monoclinic K2CeUS4 (P2/m)
functional: r²SCAN+rVV10
net moment per formula unit: 4.0 μB

BaAl2V2O8 (P-3)
functional: SCAN
remark: another spin order may be lower
total spin moment per formula unit: 2.00 μB

HfVS2Se2 (C2/m)
functional: r2SCAN
remark: another spin order may be lower
magnetic moment: 1.05 μB/formula unit

monoclinic Cd4AsSe2Cl (Pm)
functional: r²SCAN+rVV10
total spin moment per formula unit: 0.00 μB

orthorhombic SrFe2ZrO6 (Imm2)
functional: PBEsol
remark: another spin order may be lower
total magnetic moment: 5.94 μB/formula unit

monoclinic tantalum(III) chloride (TaCl3) (C2/m)
functional: LAK
remark: in its own antiferromagnetic order
magnetic moment: 0.00 μB per formula unit

LiVF3 (Fdd2)
functional: r²SCAN+rVV10
net magnetic moment per formula unit: 0.00 μB

orthorhombic YTiNbO6 (Pna2_1)
functional: r2SCAN
net moment: 0.00 μB per formula unit